{"compound": "MgTe (11-20) (P63mc)/PbTiO3 (100) (P4mm) heterojunction", "method": "r²SCAN+rVV10 with HSE06 band edges", "valence-band edge of MgTe above that of PbTiO3 [eV]": 1.67, "conduction-band edge of MgTe above that of PbTiO3 [eV]": 1.93}
{"compound": "BaAu2As2 (barium gold arsenide)", "space_group": "P21/m", "method": "DFT-PBEsol", "remark": "without LO-TO splitting", "highest-frequency Γ mode without LO–TO splitting [1/cm]": 185}
{"compound": "CsLiCdTe2 (cesium lithium cadmium telluride)", "space_group": "I-4m2", "system": "(100) surface, 6.9 Å thick", "method": "DFT-HSE06", "mean nearest-neighbour distance [angstrom]": 2.940, "slab thickness d between the centres of the outermost atoms [angstrom]": 5.011, "minimum interatomic distance [angstrom]": 2.608}
{"compound": "BiAlSe2", "space_group": "C2/c", "method": "r²SCAN+rVV10", "density [g/cm^3]": 6.58, "cohesive energy (E_coh) [eV/atom]": 3.61, "total DOS at the Fermi energy [per eV per atom]": 0.112}
{"compound": "YRuPdSi2 (yttrium ruthenium palladium silicide)", "space_group": "I-4m2", "method": "DFT-r2SCAN", "perceptual lightness L*": 79, "CIELAB a*": 3, "b* coordinate in CIELAB colour space": 15, "C* value in CIELAB color space": 15}
{"compound": "zirconium dioxide (ZrO2)", "space_group": "Pca21", "system": "ruthenium-for-zirconium substitution (Ru_{Zr})", "method": "r²SCAN with HSE06 band edges", "no. of unpaired e⁻ (charge -2)": 0.00, "no. of unpaired e⁻ (charge -4)": 0.00}
{"compound": "wurtzite gallium(III) nitride", "space_group": "P63mc", "system": "arsenic–vacancy defect pair (As_{N}–V_{Ga})", "method": "DFT-HSE06", "remark": "As_N–v_Ga can rearrange into a lower defect; shallow levels aren't counted", "q_min (most negative stable charge) [e]": -3}
{"compound": "wurtzite zinc(II) oxide", "system": "nitrogen–sodium defect pair (N_{O}–Na_{Zn})", "method": "DFT-HSE06", "metastable transition level ε(0/-) measured from the VBM [eV]": 0.81, "metastable transition level ε(0/-) measured down from the CBM [eV]": 1.72}
{"compound": "Cs1 H4 N2 O2 P1", "space_group": "P43212", "method": "DFT-r2SCAN", "K0 [GPa]": 23}
{"compound": "Be1 Cu2 Ge1 S4", "space_group": "I-4", "system": "temperature: 300, grain: 20, mass of: Cu, mass: 6.9", "method": "Boltzmann equation in PET-MAD, on a structure that the potential relaxed and DFT didn't, with Cu's mass set to 6.9", "orientationally averaged κph at T = 300 K from the BTE with a machine-learned force field and an artificial mass for one element [W/m·K]": 27.57, "largest eigenvalue of the κl tensor at 300 K (Peierls–Boltzmann equation, machine-learned force field, mass of one species rescaled) [W/m·K]": 27.97, "lattice thermal conductivity along the least conductive direction at 300 K (BTE, machine-learned potential, atomic mass of one element changed) [W/m·K]": 26.76, "MLIP-BTE phonon thermal conductivity anisotropy factor (highest/lowest direction) at 300 K with one element's atomic mass modified": 1.05, "average isotopically pure lattice thermal conductivity at 300 K (BTE, machine-learning potential, atomic mass of one element changed) [W/m·K]": 29.54, "average phonon linewidth-to-frequency ratio at 300 K from the Boltzmann transport equation using a machine-learned potential with the mass of one element altered [%]": 2.80}
{"compound": "Ag5 F2 S4 V1", "space_group": "Amm2", "method": "DFT-r2SCAN", "K0 [GPa]": 58}
{"compound": "junction between β-Al0.75In0.5Ga0.75O3 and β-Ga1.75Al0.25O3 (substrate: β-Ga2O3(−201))", "method": "a dielectric-dependent hybrid + spin-orbit coupling", "remark": "this method failed a lab check: barrier for holes", "valence-band edge of β-Al0.75In0.5Ga0.75O3 above that of β-Ga1.75Al0.25O3 [eV]": 0.322}
{"compound": "CsKCu4F12 (cesium potassium copper fluoride)", "space_group": "I-4m2", "system": "(110) surface", "method": "DFT-r2SCAN", "surface energy σ [J/m^2]": 0.5}
{"compound": "aluminium phosphide (AlP)", "space_group": "P42/mnm", "method": "DFT-r2SCAN", "vib. free energy (50 K) [meV/atom]": 56, "vib. free energy (100 K) [meV/atom]": 55, "vib. free energy (200 K) [meV/atom]": 45, "vib. free energy (298 K) [meV/atom]": 27, "vib. free energy (600 K) [meV/atom]": -66, "vib. free energy (1000 K) [meV/atom]": -246}
{"compound": "C1 Se3 Ti3", "space_group": "P21/m", "method": "DFT-r2SCAN", "D(EF) [per eV per atom]": 0.29}
{"compound": "As substituting for Si at the NiSi(100)/Si(111) interface", "system": "2D concentration of 0.65×10¹⁴ atoms per cm²", "method": "DFT-r2SCAN", "remark": "a nearly equal site gives another shift; an idealized interface; this method failed its lab check", "electron Schottky barrier height shift, doped minus undoped [eV]": -0.02}